Calculated properties

When K2Cu3Zn(PO4)3F (P21/m) is calculated with DFT-HSE06, the size of the largest magnetic moment inside any copper atomic sphere is 0.77 Bohr magnetons.

When Fr2CeAgI6 (Fm-3m) is calculated with DFT-HSE06, the size of the largest magnetic moment inside any cerium atomic sphere is 1.01 Bohr magnetons.

We ran DFT-HSE06 on trigonal KP$_2$TeO$_8$ (P$\bar{3}$) and found that its size of the largest magnetic moment inside any tellurium atomic sphere is 0.15 Bohr magnetons.

When triclinic ZnMnP$_2$O$_7$ (P$\bar{1}$) is calculated with DFT-HSE06, the size of the largest magnetic moment inside any manganese atomic sphere is 4.23 Bohr magnetons.

We ran DFT-HSE06 on monoclinic Mg$_2$ScSe$_3$ (C2/m) and found that its size of the largest magnetic moment inside any scandium atomic sphere is 0.54 Bohr magnetons.

When monoclinic K$_2$(AsF$_6$)F$_2$ (C2/m) is calculated with DFT-HSE06, the size of the largest magnetic moment inside any fluorine atomic sphere is 0.48 Bohr magnetons.

We ran DFT-HSE06 on monoclinic Pt$_2$O$_2$F$_3$ (C2/c) and found that its size of the largest magnetic moment inside any platinum atomic sphere is 0.32 Bohr magnetons.

When trigonal CdCoPuO$_6$ (P$\bar{3}$1c) is calculated with DFT-HSE06, the size of the largest magnetic moment inside any plutonium atomic sphere is 1.37 Bohr magnetons and the size of the largest magnetic moment inside any oxygen atomic sphere is 0.10 Bohr magnetons.